DFT results

HfPt9Ga2 in P4/mmm by DFT-r2SCAN → bare Drude plasma energy 3.52 eV, minimum unscreened plasma energy over polarizations 3.39 eV, energy of the lowest plasmon mode 21.42 eV, opaque-surface solar absorptance α_sol 43 %, daylight transmittance of a 10 nm film 11 %, bandwidth of hyperbolic dispersion 0.00 eV
ε-Cu3Sb in Pmmn by DFT-r2SCAN → bare Drude plasma energy 4.85 eV, minimum unscreened plasma energy over polarizations 4.41 eV, energy of the lowest plasmon mode 15.15 eV, −ε_1/ε_2 at 633 nm 0.16, opaque-surface solar absorptance α_sol 35 %, daylight transmittance of a 10 nm film 15 %
ScPdCuZn in F-43m by DFT-r2SCAN → bare Drude plasma energy 6.18 eV, energy of the lowest plasmon mode 2.28 eV, spectral width of the transmission window above the plasmon 0.00 eV, −ε_1/ε_2 at 633 nm 2.0, opaque-surface solar absorptance α_sol 31 %, daylight transmittance of a 10 nm film 66 %
NiPdTe3 in Cmc21 by DFT-r2SCAN → bare Drude plasma energy 3.39 eV, minimum unscreened plasma energy over polarizations 2.75 eV, energy of the lowest plasmon mode 17.65 eV, −ε_1/ε_2 at 633 nm 0.50, opaque-surface solar absorptance α_sol 35 %, daylight transmittance of a 10 nm film 28 %
La3Ti2N6 in I4/mmm by DFT-r2SCAN → bare Drude plasma energy 2.31 eV, minimum unscreened plasma energy over polarizations 0.15 eV, energy of the lowest plasmon mode 0.82 eV, onset of interband transitions 0.91 eV, spectral width of the transmission window above the plasmon 0.09 eV, opaque-surface solar absorptance α_sol 71 %
YCu9Ag2 in R-3m by DFT-r2SCAN → bare Drude plasma energy 4.84 eV, minimum unscreened plasma energy over polarizations 4.38 eV, energy of the lowest plasmon mode 7.57 eV, −ε_1/ε_2 at 633 nm 0.92, opaque-surface solar absorptance α_sol 28 %, daylight transmittance of a 10 nm film 31 %
LaMgAu2Ga2 in P-3m1 by DFT-r2SCAN → bare Drude plasma energy 4.95 eV, minimum unscreened plasma energy over polarizations 3.52 eV, energy of the lowest plasmon mode 12.83 eV, −ε_1/ε_2 at 633 nm 0.09, opaque-surface solar absorptance α_sol 42 %, daylight transmittance of a 10 nm film 32 %
VNi2Pt in I-4m2 by DFT-r2SCAN → bare Drude plasma energy 3.99 eV, minimum unscreened plasma energy over polarizations 3.59 eV, energy of the lowest plasmon mode 22.57 eV, opaque-surface solar absorptance α_sol 34 %, daylight transmittance of a 10 nm film 6 %, bandwidth of hyperbolic dispersion 0.00 eV
BaMg6Bi4 in I4/mmm by r2SCAN+rVV10 → bare Drude plasma energy 2.85 eV, minimum unscreened plasma energy over polarizations 2.63 eV, energy of the lowest plasmon mode 11.19 eV, opaque-surface solar absorptance α_sol 55 %, daylight transmittance of a 10 nm film 31 %, bandwidth of hyperbolic dispersion 0.00 eV
ScNiCu2 in I4/mmm by DFT-r2SCAN → bare Drude plasma energy 4.72 eV, minimum unscreened plasma energy over polarizations 3.98 eV, energy of the lowest plasmon mode 13.57 eV, opaque-surface solar absorptance α_sol 47 %, daylight transmittance of a 10 nm film 21 %, bandwidth of hyperbolic dispersion 0.00 eV
Ag5Zn3 in Cmmm by DFT-r2SCAN → bare Drude plasma energy 8.55 eV, minimum unscreened plasma energy over polarizations 7.78 eV, −ε_1/ε_2 at 633 nm 2.8, opaque-surface solar absorptance α_sol 15 %, daylight transmittance of a 10 nm film 39 %, bandwidth of hyperbolic dispersion 0.00 eV
Sr2IrPt3Ge4 in P-4m2 by DFT-r2SCAN → bare Drude plasma energy 4.21 eV, minimum unscreened plasma energy over polarizations 1.70 eV, energy of the lowest plasmon mode 14.55 eV, −ε_1/ε_2 at 633 nm 0.45, opaque-surface solar absorptance α_sol 39 %, daylight transmittance of a 10 nm film 32 %
V3Ru4Si in R-3m by DFT-r2SCAN → bare Drude plasma energy 2.94 eV, minimum unscreened plasma energy over polarizations 2.01 eV, energy of the lowest plasmon mode 17.99 eV, opaque-surface solar absorptance α_sol 40 %, daylight transmittance of a 10 nm film 10 %, bandwidth of hyperbolic dispersion 0.00 eV
CaAu2InAl in P4/nmm by DFT-r2SCAN → bare Drude plasma energy 5.47 eV, minimum unscreened plasma energy over polarizations 3.66 eV, energy of the lowest plasmon mode 10.65 eV, −ε_1/ε_2 at 633 nm 0.79, opaque-surface solar absorptance α_sol 27 %, daylight transmittance of a 10 nm film 28 %
Nb12RuSn3 in Pmmm by DFT-r2SCAN → bare Drude plasma energy 2.40 eV, minimum unscreened plasma energy over polarizations 2.20 eV, energy of the lowest plasmon mode 19.67 eV, −ε_1/ε_2 at 633 nm 0.27, opaque-surface solar absorptance α_sol 35 %, daylight transmittance of a 10 nm film 17 %
Zr2Ga in I4/mcm by DFT-r2SCAN → bare Drude plasma energy 4.09 eV, minimum unscreened plasma energy over polarizations 3.61 eV, energy of the lowest plasmon mode 16.41 eV, opaque-surface solar absorptance α_sol 43 %, daylight transmittance of a 10 nm film 28 %, bandwidth of hyperbolic dispersion 0.00 eV
Sc3HfPt2 in Pmc2_1 by DFT-r2SCAN → bare Drude plasma energy 2.33 eV, minimum unscreened plasma energy over polarizations 2.01 eV, energy of the lowest plasmon mode 13.51 eV, opaque-surface solar absorptance α_sol 50 %, daylight transmittance of a 10 nm film 28 %, bandwidth of hyperbolic dispersion 0.00 eV
Heusler Rh2MnGe in Fm-3m by DFT-r2SCAN → bare Drude plasma energy 4.72 eV, energy of the lowest plasmon mode 19.18 eV, opaque-surface solar absorptance α_sol 50 %, daylight transmittance of a 10 nm film 28 %, mean imaginary dielectric constant ε₂ due to interband transitions at wavelengths of 800 to 2500 nm 18
K2N3 in Fdd2 by r2SCAN+rVV10 → bare Drude plasma energy 2.31 eV, minimum unscreened plasma energy over polarizations 0.41 eV, energy of the lowest plasmon mode 1.64 eV, onset of interband transitions 5.03 eV, spectral width of the transmission window above the plasmon 3.39 eV, −ε_1/ε_2 at 633 nm 0.07
Ba2PdPt4Ge3 in P-4m2 by DFT-r2SCAN → bare Drude plasma energy 3.99 eV, minimum unscreened plasma energy over polarizations 2.32 eV, energy of the lowest plasmon mode 12.28 eV, −ε_1/ε_2 at 633 nm 0.15, opaque-surface solar absorptance α_sol 42 %, daylight transmittance of a 10 nm film 34 %
NbRh2 in Pnma by DFT-r2SCAN → bare Drude plasma energy 3.60 eV, minimum unscreened plasma energy over polarizations 2.31 eV, energy of the lowest plasmon mode 10.04 eV, opaque-surface solar absorptance α_sol 37 %, daylight transmittance of a 10 nm film 12 %, bandwidth of hyperbolic dispersion 0.00 eV
SmZn5 in P6/mmm by DFT-r2SCAN → bare Drude plasma energy 4.85 eV, minimum unscreened plasma energy over polarizations 4.57 eV, energy of the lowest plasmon mode 12.81 eV, opaque-surface solar absorptance α_sol 41 %, daylight transmittance of a 10 nm film 19 %, bandwidth of hyperbolic dispersion 0.00 eV
ScNbMo4 in F-43m by DFT-r2SCAN → bare Drude plasma energy 4.79 eV, energy of the lowest plasmon mode 10.58 eV, opaque-surface solar absorptance α_sol 36 %, daylight transmittance of a 10 nm film 10 %, mean imaginary dielectric constant ε₂ due to interband transitions at wavelengths of 800 to 2500 nm 41
ScMg3Pd2 in Fd-3m by DFT-r2SCAN → bare Drude plasma energy 3.58 eV, energy of the lowest plasmon mode 11.53 eV, −ε_1/ε_2 at 633 nm 0.36, opaque-surface solar absorptance α_sol 35 %, daylight transmittance of a 10 nm film 24 %, mean imaginary dielectric constant ε₂ due to interband transitions at wavelengths of 800 to 2500 nm 34